Computed values

| compound | space group | case | functional | hole deformation potential [eV] |
|---|---|---|---|---|
| Cd4HgTe5 | R3m, No. 160 | temperature: 600, bands: hse06, carriers: holes, doping: 19 | strained cells' levels (r²SCAN, without spin-orbit coupling) | 2.3 |
| MgAg2GeTe4 | Pmn2_1, No. 31 | temperature: 900, bands: hse06, carriers: holes, doping: 19 | strained cells' levels (r²SCAN, without spin-orbit coupling) | 2.0 |
| AlMg2AgTe4 | I-42m, No. 121 | - | strained cells' levels (r²SCAN, without spin-orbit coupling) | 0.7 |
| SiC | P-3m1, No. 164 | temperature: 900, bands: hse06, carriers: holes, doping: 19 | strained cells' levels (r²SCAN, without spin-orbit coupling) | 4.2 |